Formula	Space group	Method	Magnetic moment per formula unit [μB]
Ge2RuNbO6	R3	DFT (PBEsol)	0.00